DFT results

ScWRu₂ (P4/mmm, #123) was studied in DFT (r2SCAN), where its reflectance (450 nm) equals 53 %, its reflectance (550 nm) equals 59 %, its reflectance (633 nm) equals 60 % and its reflectance (650 nm) equals 60 %. CaAgF₆ (P1̄, #2) was studied in DFT (r2SCAN), where its distance to the next valence band of its spin equals 0.92 eV. Ca₂Cu₅Si₃ (Ibam, #72) was studied in DFT (r2SCAN), where its interband ε2 (3 eV) equals 7.4 and its interband ε2 (5 eV) equals 7.0. KCaInCl₆ (P3̄1c, #163) was studied in r2SCAN+rVV10, where its band centre from the valence band top (filled shells, Cl 3p) equals -0.91 eV. PrNi2Bi2 (P4/nmm) was studied in DFT (r2SCAN), where its mean Bader basin volume (Pr) equals 22.5 Å³, its mean Bader basin volume (Ni) equals 16.2 Å³ and its mean Bader basin volume (Bi) equals 26.9 Å³. Within r2SCAN+rVV10, Pb2Bi2S5 (P-3m1) is found to have a lattice constant a of 4.190 Å, a lattice constant c of 30.24 Å, a density of 7.172 g/cm³ and a mean distance to the nearest neighbour of 2.811 Å. As measured, Pb2Bi2S5 (cosalite, Pnma) has a density of 6.76 g/cm³. Within DFT (r2SCAN), YFeSi₃ (I4mm, #107) is found to have an interband ε2 (3 eV) of 15 and an interband ε2 (5 eV) of 12. The Mo_Nb defect in NbV₂ (Fd3̄m, #227) (1-in-8 replacement) was studied in HSE12, where its density of states within about 0.4 eV of the Fermi level equals 0.880 states/eV per atom. Within DFT (r2SCAN), the (-111) surface of Na6GaNb3Si6O24 (P1) is found to have a surface energy of 0.95 J/m². C40 TaSi₂ was studied in DFT (r2SCAN), where its resistivity times mean free path along worst axis equals 20.3 ×10⁻¹⁶ Ω m². Within DFT (r2SCAN), LaCe₂Sn₃Bi₆ (C2/m, #12) (+1% strain applied along the [010] axis) is found to have a longest distance from La to its first shell of neighbours of 3.583 Å and a mean transverse strain of -0.335 %. BeZnAt4 (C2) was studied in DD-RSH-CAM, where its calculated band gap equals 4.22 eV. Within r2SCAN+rVV10, PbSe₂ (I4/mcm, #140) is found to have a calculated band gap of 0.00 eV. Within DFT (r2SCAN), CoRuSb₄ (P2/m, #10) is found to have a sizes of spin moments (with spin-orbit coupling, Co) of 0.24 μB. CoRh₁₂Ir₃ (P4/mmm, #123) was studied in DFT (r2SCAN), where its nearest neighbours (Co–Rh) equals 2.66 Å, its nearest neighbours (Rh–Rh) equals 2.66 Å and its nearest neighbours (Rh–Ir) equals 2.68 Å. Within r2SCAN+rVV10, Ta₂BSe₂ (R3̄m, #166) is found to have an exfoliation energy of 24.8 meV/Å², an exfoliation energy of 49 meV/atom, a layer states at Fermi level of 0.30 per eV per atom, a layer work function of 5.33 eV and a layer thickness between outermost nuclei of 5.89 Å. Within r2SCAN, with independent particles, LiIr2SnGe2 (P63/mmc) is found to have a film's extinction coefficient k at 193 nm of 2.41, a film's refractive index n at 193 nm of 2.06 and a thickness for an optical density of 3 at 193 nm of 44 nm. Within r2SCAN+rVV10, SrLa5As6 (C2/m) is found to have a reflectance (450 nm) of 27 %, a reflectance (550 nm) of 28 %, a reflectance (633 nm) of 29 % and a reflectance (650 nm) of 29 %. Li2SrCaBi2 (P-3m1) was studied in r2SCAN+rVV10, where its electron density of states mass equals 1.2 m_e, its effective density of conduction states at 300 K equals 3.2e+19 per cm³, its distance to the next conduction band equals 1.01 eV, its hole mass equals 0.18 m_e, its hole density of states mass equals 0.27 m_e and its effective density of valence states at 300 K equals 3.5e+18 per cm³. Na4CaCl6 (Cmcm) was studied in DFT (r2SCAN), where its energy above hull equals 18 meV/atom, its cohesive energy equals 3.54 eV/atom and its density equals 2.27 g/cm³. Y₄Mo₂Si₃C₃ (C2/c, #15) was studied in DFT (r2SCAN), where its resistivity times mean free path along worst axis equals 42.8 ×10⁻¹⁶ Ω m². a film of Pt₃Ga on AlN(0001̄) was studied in r2SCAN with HSE06 band edges (remark: this method failed its lab check), where its electron barrier equals 3.47 eV and its hole barrier equals 2.14 eV. Within LC-ωPBE, CaBeZn₂S₄ (P3m1, #156) is found to have a calculated band gap of 8.21 eV. Within DFT (r2SCAN), BaGa₂As₂ (P2₁/c, #14) is found to have a density of 5.45 g/cm³, an energy above competing phases of -29 meV/atom and a cohesive energy of 3.50 eV/atom. Experiment gives BaGa2As2 (phase not stated) a density of 5.53 g/cm³ (200 K, calculated from X-ray cell).